Within r²SCAN+rVV10, BaCaCdP₂ [Cmc2₁] is found to have a splitting of the top two valence bands of 0.00 eV.

Within DFT-r2SCAN, La₁₃Zn₂ [P-1] is found to have a volume of 34.8 Å³/atom.

HfZr₆Ti₂ [P6/mmm] was studied in DFT-r2SCAN, where its ρλ figure of merit along the worst transport axis equals 14.6 ×10⁻¹⁶ Ω m².

Within r²SCAN with HSE06 band edges, V_B in YAB (YAl₃(BO₃)₄) [R32] (9e site (0.56, 0, 0.5)) (remark: further charges may be stable) is found to have a double donor level (2+/+) above Ev of 0.91 eV, a double donor level (2+/+) below Ec of 6.46 eV, a transition level (+/−) above Ev of 2.32 eV, a transition level (+/−) below Ec of 5.05 eV, a double acceptor level (−/2−) above Ev of 3.47 eV and a double acceptor level (−/2−) below Ec of 3.90 eV.

Within r²SCAN with the coupling to phonons, Zr₈Tc [C2/m] (spin-orbit: if heavy) is found to have a γ (r2SCAN, with SOC correction if any) of 31.22 mJ/(mol K²).

Within PET-MAD-S 1.6 (machine-learned potential), PtSeS [Pm] (Pm order with 50% unlike pairs) (remark: doubtful: it includes the strain energy of another functional's geometry) is found to have a total energy with respect to the P2/m configuration with 67% unlike-atom pairs of 3.650 meV/atom.

Within r²SCAN+rVV10, K₆WAs₄ [P6₃mc] is found to have an electron occupation of the 4p subshell per arsenic atom of 4.3 and an arsenic 4p band centre (filled states only, valence band top at zero) of -1.31 eV.

Au₈Zn₃In₂ [Cmmm] was studied in DFT-r2SCAN, where its volume equals 19.2 Å³/atom.

Ag5PdAl [P1] (at 8 GPa) was studied in DFT-r2SCAN, where its longest Pd–neighbour distance in the first coordination sphere equals 2.934 Å and its dilatation ΔV/V equals -5.708 %.

Within DFT-PBEsol, ZrNi2Cd3 [P6/mmm] (on the lattice of ZrNi2Zn3) is found to have a density of states within about 0.2 eV of the Fermi energy of 0.660 states/eV per atom and a maximum local spin moment of 0.000 μ_B.

Within DFT-r2SCAN, DyFeC₂ [Amm2] is found to have an average QTAIM charge of Dy of 1.76 e, an average QTAIM charge of Fe of 0.41 e and an average QTAIM charge of C of -1.09 e.

the WTeS/MoTeS vdW heterojunction was studied in r²SCAN+rVV10 with HSE06 band edges, where its conduction band offset (WTeS relative to MoTeS) equals 0.321 eV.

Within DFT-r2SCAN, BaCrOsO₆ [P312] is found to have an energy above the hull (EAH) of 76 meV/atom, a crystal binding energy relative to isolated atoms of 5.43 eV per atom, a crystallographic density Dx of 6.06 g/cc and a formation energy E_f calculated with spin–orbit coupling (SOC) of -2.017 eV per atom.

ZnScTe [R-3m] was studied in r²SCAN+rVV10, where its real permittivity ε′ at 633 nm equals 10 and its imaginary part of the dielectric function at 633 nm equals 7.8.

ZrPd₇Ge₂ [I4/mmm] was studied in DFT-r2SCAN, where its spectral reflectance R(λ) at 450 nm equals 58 %, its spectral reflectance R(λ) at 550 nm equals 61 %, its spectral reflectance R(λ) at 633 nm equals 59 % and its spectral reflectance R(λ) at 650 nm equals 58 %.

EuMg₂H₆ [P4/mmm] was studied in DFT-r2SCAN, where its rigidity modulus equals 27 GPa and its Young's modulus equals 67 GPa.